- TaMoN$_2$ (P$\bar{3}$m1, no. 164): MACE-MPA-0 (machine-learned potential) unit-cell volume (Z = 1) 42.09 Å³
- Li$_3$B$_4$N$_5$ (Cm, no. 8): DFT (r2SCAN) cell volume 212.6 Å³, number of atoms in the cell 24, volume per atom 8.860 Å³
- Sc$_2$GeO$_4$ (R$\bar{3}$m, no. 166): rVV10 unit cell volume (hexagonal axes, 21 atoms) 309.2 Å³
- O3-LiCoO2: r2SCAN+U, at 300 K with vibrations unit cell volume (hexagonal axes, 12 atoms) 97.20 Å³
- Cd$_3$In$_2$SnO$_8$ (Cm, no. 8): MACE-MPA-0 (machine-learned potential) unit cell volume (Z = 2) 416.1 Å³
- NbGeSiO$_6$ (P2, no. 3): DFT (PBEsol) unit cell volume 154.4 Å³, number of formula units Z 1
- CrVO$_2$F (Cc, no. 9): r2SCAN+rVV10 cell volume 210.2 Å³, number of atoms in the cell 20
- Ca$_3$ZnO$_4$ (I4/mmm, no. 139): vdW-DF cell volume (Z = 2) 218.2 Å³, volume per atom 13.63 Å³
- MoW$_3$Pt$_4$ (Fmm2, no. 42): PET-OMAD-S (machine-learned potential) volume of the conventional unit cell 480.0 Å³, number of formula units Z 4
- BaZn$_4$O$_5$ (P2$_1$, no. 4): DFT (r2SCAN) unit cell volume 272.2 Å³, number of atoms in the cell 20
- Y$_2$RuGa$_8$ (P4/mmm, no. 123): DFT (r2SCAN) unit cell volume (11 atoms) 202.5 Å³
- BaCo$_3$Tl$_2$Pb$_4$ (Cmcm, no. 63): DFT (PBE) conventional cell volume (Z = 4) 981.2 Å³, volume per atom 24.53 Å³
- Ti2Fe4SnSi (P4/mmm): DFT (r2SCAN) conventional cell volume 98.72 Å³, number of atoms in the cell 8, volume per atom 12.34 Å³
- Ni$_2$AlGe (P4/mmm, no. 123): PET-OMat-S (machine-learned potential) unit cell volume 49.20 Å³, number of atoms in the cell 4, volume per atom 12.30 Å³
- LaLiSTe (R-3m): DFT (r2SCAN) volume of the unit cell (hexagonal axes) 670.2 Å³, number of atoms in the cell 24
- MoAl$_2$ (Fm$\bar{3}$m, no. 225): PET-OMat-S (machine-learned potential) unit cell volume (Z = 4) 224.3 Å³, volume per atom 18.69 Å³